1. RaZn2As2 [I4/mmm]: r²SCAN electron effective mass for density of states calculations 0.32 m0, conduction-band effective DOS at 300 K 4.6e+18 cm^-3, energy distance from the lowest conduction band to the next 0.92 eV, effective mass (holes) 0.36 m0, density-of-states mass md* for holes 0.47 m0, effective DOS Nv (T = 300 K) 8.2e+18 cm^-3
2. NOS2Y3 [C2/m], substitutional carbon impurity at the nitrogen site: r2SCAN with HSE06 band edges number of unpaired electrons in the +2 charge state 1, number of unpaired electrons in the +1 charge state 2, number of unpaired electrons in the 0 charge state 1, number of unpaired electrons in the -1 charge state 0.00
3. AgBa6I5 [C2/m]: r2SCAN+rVV10 Ag 4d projected DOS at the Fermi level (states/eV per Ag atom) 0.038, Ba 5d projected DOS at the Fermi level (states/eV per Ba atom) 0.86, I 5p projected DOS at the Fermi level (states/eV per I atom) 0.042
4. Sr2OsGa [R3m]: PBEsol (remark: doubtful) mean carrier speed at the Fermi energy 3.278 10⁵ m/s
5. B2BeNa2O5 [C2/c]: r²SCAN ω_max 1517 cm⁻¹, highest longitudinal-optic mode frequency at the Brillouin zone centre 1517 cm⁻¹, mean phonon frequency 554 cm⁻¹, Debye characteristic temperature from the first moment of the phonon spectrum 1062 K, largest gap in the vibrational density of states (VDOS) 158 cm⁻¹, ZPE 103.0 meV atom⁻¹
6. Ga3GeTe2 [R3m], spin-orbit: if heavy: Eliashberg theory (on r2SCAN's linear response, with PBEsol's spin-orbit correction) Tc (isotropic Migdal–Eliashberg) 0.9 K, superconducting transition temperature from anisotropic Eliashberg theory in r2SCAN, including any correction for spin-orbit coupling 1.1 K, electron-phonon coupling constant λ 0.53, logarithmic average phonon frequency ω_log in r2SCAN, including any spin-orbit correction 10.2 meV, γ (r2SCAN, with SOC correction if any) 5.42 mJ/(mol K²), clean-limit London penetration depth (r2SCAN, with any spin-orbit correction) 92 nm
7. B2Se6Sr [Cmc2_1]: r2SCAN+rVV10 cell volume per atom 24.5 Å³/atom
8. CaN4Sr [C2], substitutional europium impurity at the strontium site, 1/4 substitution: HSE06 net spin magnetisation per cell 7 μB, largest local spin magnetic moment μ_spin 6.758 μB